Simulation summary

Crystal	Symmetry	Method	CIELAB lightness L*	Redness (a*)	b*	CIELAB chroma
SmNiSb2	P4/nmm	DFT (r2SCAN)	72	3	-7	8